In2AuAgS4 (I-42m, #121) by r2SCAN+rVV10 => net magnetization 0.00 μB/atom
IrLa4Sb (P2_1/m, #11) by r²SCAN => net magnetization 0.00 μB/atom
Pd2PtCo (I-4m2, #119) by WC => net magnetization 0.73 μB/atom
BiAlCdTe (R3m, #160) by r2SCAN+rVV10 => net magnetization 0.00 μB/atom
CrTl4Se4 (C2/m, #12) by r2SCAN+rVV10 => net magnetization 0.28 μB/atom
InPtFeO6 (P4_2nm, #102) by r2SCAN+U => net magnetization 0.00 μB/atom
Zn2CoMn (I4/mmm, #139), at p = 6 GPa by LDA => net magnetization 1.10 μB/atom
SbTeSe (C2/m, #12) by r2SCAN+D4 => net magnetization 0.00 μB/atom
TiKF2Cl2 (P4/mmm, #123) by mBEEF => net magnetization 0.17 μB/atom
GaHf2O4 (Pmn21) by r²SCAN => net magnetization 0.00 μB/atom
Rh2Gd (Fd-3m, #227) by r2SCAN0 => net magnetization 2.27 μB/atom [expt.: saturation moment per atom 2.27 μB (cubic Laves)]
RhCeAs (Pnma, #62) by r2SCANh => net magnetization 0.01 μB/atom
Ni3MgSi2 (P6_3/mmc, #194) by r²SCAN => net magnetization 0.00 μB/atom
TiTl2CsBr6 (C2/m, #12) by r2SCAN+U+rVV10 => net magnetization 0.00 μB/atom
RhMnBaO6 (P312, #149) by r²SCAN => net magnetization 0.00 μB/atom
Pa2MnPbO8 (Cmmm, #65) by r²SCAN => net magnetization 0.00 μB/atom